First-principles data

Q: What does r²SCAN and r²SCAN+rVV10 give for ordered MgTe$_{0.75}$S$_{0.25}$ in #31?
A: The refractive index n$_a$ (E ∥ a) is 2.173, the refractive index n$_b$ (E ∥ b) is 2.178 and the index of refraction for c-polarized light is 2.203.

Task: estimate the r²SCAN and r²SCAN+rVV10 result for phosphenic fluoride (PO$_2$F) in #19.
Answer: refractive index n$_a$ (E ∥ a) 1.549, refractive index n$_b$ (E ∥ b) 1.472 and index of refraction for c-polarized light 1.544

Task: estimate the r2SCAN result for CaAu$_2$SnSe$_4$ in #23.
Answer: refractive index n$_a$ (E ∥ a) 2.904, refractive index n$_b$ (E ∥ b) 2.466 and index of refraction for c-polarized light 2.669

Task: estimate the r2SCAN result for SrCaNF in #160.
Answer: ordinary index of refraction n$_o$ (E ⊥ c) 2.099 and index of refraction for c-polarized light 1.910

Q: What does r²SCAN and r²SCAN+rVV10 give for AlSbSe$_3$ in #36?
A: The refractive index n$_a$ (E ∥ a) is 3.154, the refractive index n$_b$ (E ∥ b) is 2.609 and the index of refraction for c-polarized light is 2.850.

Q: What does r²SCAN and r²SCAN+rVV10 give for ordered AgGa$_{0.5}$Al$_{0.5}$Te$_2$ in #82?
A: The ordinary index of refraction n$_o$ (E ⊥ c) is 2.950 and the index of refraction for c-polarized light is 2.943.

Task: estimate the r²SCAN and r²SCAN+rVV10 result for ordered CdTe$_{0.75}$Se$_{0.25}$ in #160.
Answer: ordinary index of refraction n$_o$ (E ⊥ c) 2.713 and index of refraction for c-polarized light 2.722

Q: What does r2SCAN give for Cu2InAlSeS3 in P1?
A: The refractive index n for polarisation along θ = 36° from z, φ = −33° from x is 2.679, the refractive index n for polarisation along θ = 82° from z, φ = −135° from x is 2.697 and the refractive index n for polarisation along θ = 55° from z, φ = 129° from x is 2.720.

Q: What does r²SCAN and r²SCAN+rVV10 give for Bi1 K1 P2 Se6 in P2_1, #4?
A: The refractive index n for polarisation along θ = 10° from z, φ = 180° from x is 2.597, the refractive index n for polarisation along θ = 80° from z, φ = 0° from x is 2.719 and the refractive index n$_b$ (E ∥ b) is 2.849.

Q: What does r2SCAN give for lanthanum titanium oxynitride (LaTiO$_2$N) in #24?
A: The refractive index n$_a$ (E ∥ a) is 2.704, the refractive index n$_b$ (E ∥ b) is 3.028 and the index of refraction for c-polarized light is 2.579.

Task: estimate the r²SCAN and r²SCAN+rVV10 result for molybdenum(VI) oxide (MoO$_3$) in #7.
Answer: refractive index n for polarisation along θ = 39° from z, φ = 180° from x 2.180, refractive index n$_b$ (E ∥ b) 2.404 and refractive index n for polarisation along θ = 51° from z, φ = 0° from x 2.426
Experiment gives MoO3 (Pnma) a refractive index of 2.3.

Task: estimate the r2SCAN result for La$_2$Bi$_4$O$_9$ in #5.
Answer: refractive index n for polarisation along θ = 84° from z, φ = 0° from x 2.302, refractive index n$_b$ (E ∥ b) 2.341 and refractive index n for polarisation along θ = 6° from z, φ = 180° from x 2.392